With CHGNet 0.3.0+D3(BJ) (machine-learned potential), we obtain for bismuth(III) telluride [R-3m] a volume of the unit cell (hexagonal axes) of 502.7 Å³ and a number of atoms in the cell of 15.
With r²SCAN+rVV10, we obtain for C20H20CoN6O10 [P-1] a cell volume (57 atoms) of 527.2 Å³.
Calculations on GaSiO3 [I41/a] with r2SCAN yield a volume of the conventional unit cell of 2438 Å³, a number of formula units Z of 32 and a volume per atom of 15.24 Å³.
Calculations on CoFe2Pt3Rh2 [Pmm2] with PBE yield a conventional cell volume (Z = 1) of 111.4 Å³.